PET-OMat-S (machine-learned potential) predicts that trigonal Sr3STe2 (space group P-3m1) has a cell volume of 206.2 Å³, a number of atoms in the cell of 6 and a volume per atom of 34.36 Å³.
DFT (r2SCAN) predicts that Rh2Co (space group P-3m1) has a cell volume (6 atoms) of 77.74 Å³.